Simulation summary

1. Na2Ta4O11 (R-3c): r2SCAN volume of the unit cell (hexagonal axes) 1226 Å³, number of atoms in the cell 102
2. WCu3 (Pmm2): r2SCAN+D3(BJ)-ATM unit cell volume 50.61 Å³, number of atoms in the cell 4